Calculated properties

r2SCAN meta-GGA gives tetragonal CoLa$_6$RuSn$_2$ in I4/mmm an interband ε2 (3 eV) of 16 and an interband ε2 (5 eV) of 7.1.

r2SCAN meta-GGA gives tetragonal AlPPt$_5$ in P4/mmm (remark: metallic, and in good metals electrons carry most of the heat) an electronic thermal conductivity by Wiedemann Franz at 300 K of 35 W/(m K), a bulk over shear modulus of 2.95, a longitudinal sound speed of 4.62 km/s, a transverse sound speed of 2.23 km/s, a mean sound speed of 2.51 km/s, a Debye temperature of 303 K and a minimum lattice thermal conductivity of 0.83 W/(m K).

r2SCAN meta-GGA gives monoclinic Cu$_2$La$_3$Sn$_4$ in C2/m a plasma frequency of 2.50 eV, a rms Fermi velocity of 3.60 ×10⁵ m/s, a resistivity times mean free path of 31.7 ×10⁻¹⁶ Ω m², a lowest plasma frequency of 1.65 eV, a highest plasma frequency of 2.87 eV and a resistivity times mean free path along best axis of 25.3 ×10⁻¹⁶ Ω m².

r²SCAN with HSE06 band edges gives Se vacancy in zinc-blende BeSe in F-43m (in the growth that favours it most) a formation energy with Fermi level in mid gap of 3.19 eV.